Calculated properties

RbKMgCl4 [I4mm] by PBEsol => lowest optical phonon frequency at Γ (imaginary shown as negative) 52.35 1/cm, orientationally averaged electronic relative permittivity εr,∞ 2.633, directionally averaged long-wavelength refractive index 1.623, signed birefringence (nε − nω) -0.012
Nb5In [P4/mmm] by r2SCAN => lowest optical phonon frequency at Γ (imaginary shown as negative) 84.25 1/cm
LaPd2GeSi [I4mm] by SevenNet-l3i5 (machine-learned potential) => lowest optical phonon frequency at Γ (imaginary shown as negative) 64.90 1/cm
Na2CdZnF6 [Fm-3m] by HSE06 => lowest optical phonon frequency at Γ (imaginary shown as negative) -137.4 1/cm
Sr4NiPtCu2P4 [Imm2] by r2SCAN => lowest optical phonon frequency at Γ (imaginary shown as negative) 77.96 1/cm
V3Zn6Al2Ga [C2/m], under 4 GPa by r2SCAN => lowest optical phonon frequency at Γ (imaginary shown as negative) 127.5 1/cm
La2ZrTaGe2 [Immm], keeping the La2HfZrGe2 lattice by PET-OMat-S (machine-learned potential) => lowest optical phonon frequency at Γ (imaginary shown as negative) 70.44 1/cm
Mg2HgZn2Se5 [R3m], +3% [11-20] uniaxial strain by PET-OMat-S+D3(BJ) (machine-learned potential) => lowest optical phonon frequency at Γ (imaginary shown as negative) 19.52 1/cm
CrCu5 [Cmmm] by r2SCAN (remark: not the ground state) => lowest optical phonon frequency at Γ (imaginary shown as negative) 150.1 1/cm
ScZrPSe [R3m] by PET-MAD-S 1.6 (machine-learned potential) => lowest optical phonon frequency at Γ (imaginary shown as negative) 148.4 1/cm
In3AlP2Sb2 [Pmm2] by PBEsol => lowest optical phonon frequency at Γ (imaginary shown as negative) 32.94 1/cm
Pb2OSe [I-42d] by WC => lowest optical phonon frequency at Γ (imaginary shown as negative) -32.71 1/cm
C2H4N2S2 [P2_1/c], under 3 GPa by r²SCAN+D3(BJ) => lowest optical phonon frequency at Γ (imaginary shown as negative) 85.71 1/cm
CoCu4In [F-43m] by PBEsol (remark: not the ground state) => lowest optical phonon frequency at Γ (imaginary shown as negative) 59.45 1/cm
MgCd4O5 [I4/m] by r2SCAN => lowest optical phonon frequency at Γ (imaginary shown as negative) 105.0 1/cm
CSe [Pnma], at 1 GPa by r²SCAN+D3(BJ) => lowest optical phonon frequency at Γ (imaginary shown as negative) -34.76 1/cm
Mg2Sn3 [R-3m], keeping the Mg2In3 lattice by r2SCAN => lowest optical phonon frequency at Γ (imaginary shown as negative) 24.36 1/cm
Ga5PAsSb3 [R3m], keeping the Al5PAsSb3 lattice by SevenNet-0 (machine-learned potential) => lowest optical phonon frequency at Γ (imaginary shown as negative) 26.06 1/cm
Au2AgZn [P4/mmm], under 8 GPa by PET-OMAD-S (machine-learned potential) => lowest optical phonon frequency at Γ (imaginary shown as negative) 71.58 1/cm
AgZn2InSe4 [I-42m] by r2SCAN => lowest optical phonon frequency at Γ (imaginary shown as negative) 45.05 1/cm
Li2GaAlO4 [I-4] by MACE-MPA-0 (machine-learned potential) => lowest optical phonon frequency at Γ (imaginary shown as negative) 243.7 1/cm
LuMn2Sb2 [P-3m1] by r2SCAN => lowest optical phonon frequency at Γ (imaginary shown as negative) 82.57 1/cm
C4H6I2N2Zn [Cmcm], under 1 GPa by rVV10 => lowest optical phonon frequency at Γ (imaginary shown as negative) -198.0 1/cm
ordered Sr0.5Ca0.5Ga [Amm2] by PBEsol => lowest optical phonon frequency at Γ (imaginary shown as negative) 100.8 1/cm